Within r2SCAN + spin-orbit coupling, NbCu2NaS4 (space group #40) is found to have a r2SCAN gap with the coupling of 1.91 eV.

Within DFT (r2SCAN), AlGa3P4 (space group #121) is found to have an electron density of states mass of 1.3 m_e, an effective density of conduction states at 300 K of 3.5e+19 per cm³, a distance to the next conduction band of 0.00 eV, a hole mass of 0.46 m_e, a hole density of states mass of 1.5 m_e and an effective density of valence states at 300 K of 4.6e+19 per cm³.

Ti2AlN (space group P63/mmc) (-0.5% biaxial strain in the (0001) plane) was studied in MS-B86bl, where its volume equals 13.1 Å³/atom.

Ca3Ge(SO4)2(OH)6·3H2O (space group P63/mmc) was studied in DFT (r2SCAN), where its mean on site force constant (Ca) equals 122 N/m, its mean on site force constant (Ge) equals 476 N/m, its mean on site force constant (H) equals 271 N/m, its mean on site force constant (S) equals 1265 N/m and its mean on site force constant (O) equals 414 N/m.